DFT results

Ba3Sr2Au2 [C2/m, monoclinic] / r2SCAN / states at Fermi level with spin-orbit coupling: 0.75 per eV per atom
Y2Pt5Si2 [P4/mmm] / r2SCAN / states at Fermi level with spin-orbit coupling: 0.42 per eV per atom / cohesive energy with spin-orbit coupling: 5.93 eV/atom
Zr3FeAu [Fmmm, orthorhombic] / r2SCAN / states at Fermi level with spin-orbit coupling: 0.90 per eV per atom
Pd2PtZn6 [C2/c, monoclinic] / r2SCAN / states at Fermi level with spin-orbit coupling: 0.22 per eV per atom
TiV4W5 [P4/mmm, tetragonal] / r2SCAN / states at Fermi level with spin-orbit coupling: 1.00 per eV per atom / cohesive energy with spin-orbit coupling: 6.14 eV/atom
UPd2Sn [Pnma] / r2SCAN / states at Fermi level with spin-orbit coupling: 0.88 per eV per atom
CuAu8Al2 [P-1, triclinic] / r2SCAN / states at Fermi level with spin-orbit coupling: 0.27 per eV per atom
Li4Hg4In3 [P2/m] / r2SCAN / states at Fermi level with spin-orbit coupling: 0.32 per eV per atom
Ba3Au4Ga2 [C2/m, monoclinic] / r2SCAN / states at Fermi level with spin-orbit coupling: 0.57 per eV per atom
Ta2W3Mo2 [R-3m] / r2SCAN / states at Fermi level with spin-orbit coupling: 0.37 per eV per atom
In3Te4 [P-43m, cubic] / r²SCAN+rVV10 / states at Fermi level with spin-orbit coupling: 0.51 per eV per atom
Tl2MnCr2Te6 [C2/m, monoclinic] / r²SCAN+rVV10 / states at Fermi level with spin-orbit coupling: 0.37 per eV per atom
Pt5Cu [Cmmm, orthorhombic] / r2SCAN / states at Fermi level with spin-orbit coupling: 0.91 per eV per atom / cohesive energy with spin-orbit coupling: 5.03 eV/atom
MgMn2Pt3 [P4/mmm, tetragonal] / r2SCAN / states at Fermi level with spin-orbit coupling: 0.23 per eV per atom / cohesive energy with spin-orbit coupling: 4.70 eV/atom
CaIr4Si2 [P42/mnm, tetragonal] / r2SCAN / states at Fermi level with spin-orbit coupling: 0.56 per eV per atom / cohesive energy with spin-orbit coupling: 5.98 eV/atom
Pd2Pt2Cu [R-3m, rhombohedral] / r2SCAN / states at Fermi level with spin-orbit coupling: 1.18 per eV per atom